DFT-r2SCAN predicts that La11Ir4In9 (space group Cmmm) has a D(E_F) of 0.67 per eV per atom.
DFT-r2SCAN gives Zr₂CoIr₃Si₄ (space group P4̄m2) a D(E_F) of 0.44 per eV per atom.
DFT-r2SCAN gives YHfAu₆ (space group Pmm2) a D(E_F) of 0.33 per eV per atom.
DFT-r2SCAN predicts that Mg₂AuZn₃ (space group Fmmm) has a D(E_F) of 0.24 per eV per atom.
DFT-r2SCAN gives Hf₃Zr₃ZnSb₂ (space group P6̄2m) a D(E_F) of 0.44 per eV per atom.
DFT-r2SCAN predicts that TaVMo (space group P4/nmm) has a D(E_F) of 1.03 per eV per atom.
DFT-r2SCAN predicts that Ca₂Pd₄GeSb₃ (space group P4̄m2) has a D(E_F) of 0.50 per eV per atom.
DFT-r2SCAN predicts that CaScZn17 (space group R3m) has a D(E_F) of 0.24 per eV per atom.
DFT-r2SCAN predicts that YZr₂NiCu₂Al₃ (space group Amm2) has a D(E_F) of 0.63 per eV per atom.
DFT-r2SCAN gives YIrSi₃ (space group I4mm) a D(E_F) of 0.25 per eV per atom.
DFT-r2SCAN predicts that Sc₂Ir₃Al (space group Cmmm) has a D(E_F) of 0.085 per eV per atom.
DFT-r2SCAN predicts that TmNi₄P₂ (space group P4₂/mnm) has a D(E_F) of 0.68 per eV per atom.
DFT-r2SCAN predicts that HfFe₂Si₂ (space group I4/mmm) has a D(E_F) of 0.26 per eV per atom.
r2SCAN+rVV10 gives TiV₂Te₆ (space group P1̄) a D(E_F) of 0.32 per eV per atom.
DFT-r2SCAN predicts that Ti4NbNi5Sn5 (space group R3m) has a D(E_F) of 0.30 per eV per atom.
DFT-r2SCAN gives Y₂PdAu (space group Amm2) a D(E_F) of 0.56 per eV per atom.
DFT-r2SCAN predicts that Ta₃Nb₄W₄ (space group C2/m) has a D(E_F) of 0.90 per eV per atom.
DFT-r2SCAN predicts that La₃Ni₂Cu₄ (space group C2/m) has a D(E_F) of 0.75 per eV per atom.
DFT-r2SCAN predicts that Cs2U3OsO12 (space group R-3m) has a D(E_F) of 0.51 per eV per atom.
DFT-r2SCAN gives Ba₃PdSn₃ (space group C2/m) a D(E_F) of 0.26 per eV per atom.
DFT-r2SCAN predicts that Sc₅Ir₄Cu (space group P4/mmm) has a D(E_F) of 0.30 per eV per atom.
DFT-r2SCAN gives Cu₄Ag (space group P4/nmm) a D(E_F) of 0.28 per eV per atom.
DFT-r2SCAN predicts that Y₄Ag₃Au₂ (space group P3̄m1) has a D(E_F) of 0.71 per eV per atom.
DFT-r2SCAN predicts that TiV4Ru5 (space group P4/mmm) has a D(E_F) of 0.90 per eV per atom.
DFT-r2SCAN predicts that HfTaCAs (space group P6₃mc) has a D(E_F) of 0.16 per eV per atom.
DFT-r2SCAN gives Y₃RhGa₃ (space group C2/m) a D(E_F) of 0.45 per eV per atom.
DFT-r2SCAN predicts that Sr₂Pt₂Al (space group C2/c) has a D(E_F) of 0.27 per eV per atom.
DFT-r2SCAN gives Cu2Zn8Ga (space group C2/m) a D(E_F) of 0.19 per eV per atom.
r2SCAN+rVV10 gives Na₃NpSn₂Te₆ (space group C2/m) a D(E_F) of 0.33 per eV per atom.
DFT-r2SCAN gives SrNi2P2 (space group P4/nmm) a D(E_F) of 0.65 per eV per atom.
DFT-r2SCAN predicts that LaMgIrIn₃ (space group Pmma) has a D(E_F) of 0.41 per eV per atom.
DFT-r2SCAN predicts that Li₁₃In₃ (space group Fd3̄m) has a D(E_F) of 0.15 per eV per atom.